DFT results

compound  symmetry  functional  remark  result
C7H5N  C2/c  r²SCAN+rVV10  -  energy above the convex hull 366 meV per atom; cohesive energy 5.21 eV atom⁻¹; crystallographic density D<sub>x</sub> 1.33 g/cm³
TlAgPuCl5  C2/c  r²SCAN+U  -  energy above the convex hull 53 meV per atom; crystallographic density D<sub>x</sub> 4.92 g/cm³
cubic Ba<sub>2</sub>NpRuO<sub>6</sub>  Fm-3m  r²SCAN  -  energy above the convex hull 34 meV per atom; cohesive energy 5.94 eV atom⁻¹; crystallographic density D<sub>x</sub> 8.15 g/cm³; formation enthalpy with spin-orbit coupling -2.791 eV atom⁻¹
rhombohedral CaLaBiTe  R3m  r²SCAN+rVV10  -  energy above the convex hull 68 meV per atom; cohesive energy 4.42 eV atom⁻¹; crystallographic density D<sub>x</sub> 6.19 g/cm³; formation enthalpy with spin-orbit coupling -1.536 eV atom⁻¹
rhombohedral Ca<sub>7</sub>SeCl<sub>12</sub>  R-3  r²SCAN+rVV10  -  energy above the convex hull 42 meV per atom; cohesive energy 4.42 eV atom⁻¹; crystallographic density D<sub>x</sub> 2.25 g/cm³
orthorhombic Ni<sub>5</sub>SnO<sub>4</sub>(BO<sub>3</sub>)<sub>2</sub>  Pnma  r²SCAN+U  -  energy above the convex hull 0.0 meV per atom; crystallographic density D<sub>x</sub> 5.63 g/cm³; formation enthalpy with spin-orbit coupling -1.793 eV atom⁻¹
monoclinic TlNpGeO<sub>5</sub>  C2/c  r²SCAN  -  energy above the convex hull 62 meV per atom; cohesive energy 5.31 eV atom⁻¹; crystallographic density D<sub>x</sub> 7.59 g/cm³; formation enthalpy with spin-orbit coupling -2.244 eV atom⁻¹
K3ReClF6  P4/mbm  r²SCAN  -  energy above the convex hull 22 meV per atom; cohesive energy 4.17 eV atom⁻¹; crystallographic density D<sub>x</sub> 3.75 g/cm³; formation enthalpy with spin-orbit coupling -2.648 eV atom⁻¹
monoclinic cesium hexachloroantimonate  C2/c  r²SCAN+rVV10  -  energy above the convex hull 0.0 meV per atom; cohesive energy 2.83 eV atom⁻¹; crystallographic density D<sub>x</sub> 3.36 g/cm³; formation enthalpy with spin-orbit coupling -1.391 eV atom⁻¹
monoclinic Al(OH)<sub>2</sub>Br·2H<sub>2</sub>O  C2/c  r²SCAN+rVV10  -  energy above the convex hull 3 meV per atom; cohesive energy 4.05 eV atom⁻¹; crystallographic density D<sub>x</sub> 2.28 g/cm³
rhombohedral Ga<sub>7</sub>S<sub>10</sub>  R32  r²SCAN  -  energy above the convex hull 5 meV per atom; cohesive energy 3.71 eV atom⁻¹; crystallographic density D<sub>x</sub> 3.49 g/cm³
CsPb2NpO6  R3  r²SCAN  -  energy above the convex hull 119 meV per atom; cohesive energy 4.76 eV atom⁻¹; crystallographic density D<sub>x</sub> 7.18 g/cm³; formation enthalpy with spin-orbit coupling -1.970 eV atom⁻¹
orthorhombic Na<sub>5</sub>VO<sub>4</sub>F<sub>2</sub>  Amm2  r²SCAN  -  energy above the convex hull 25 meV per atom; cohesive energy 4.45 eV atom⁻¹; crystallographic density D<sub>x</sub> 2.73 g/cm³
Rb2(SH)Br  P21/m  r²SCAN+rVV10  -  energy above the convex hull 14 meV per atom; cohesive energy 3.05 eV atom⁻¹; crystallographic density D<sub>x</sub> 3.01 g/cm³
monoclinic Bi<sub>3</sub>(O<sub>2</sub>)(PO<sub>4</sub>)<sub>3</sub>  C2  r²SCAN  -  energy above the convex hull 17 meV per atom; cohesive energy 4.70 eV atom⁻¹; crystallographic density D<sub>x</sub> 5.60 g/cm³; formation enthalpy with spin-orbit coupling -1.783 eV atom⁻¹
Na2SmYTe4  P2/m  r²SCAN+rVV10  4f levels left out  energy above the convex hull 1 meV per atom; crystallographic density D<sub>x</sub> 5.23 g/cm³; formation enthalpy with spin-orbit coupling -1.564 eV atom⁻¹